First-principles data

Zn(OH)2 (space group P212121) by HSE06 with spin-orbit coupling -> ΔE_valley (VBM, HSE06) 0.000 meV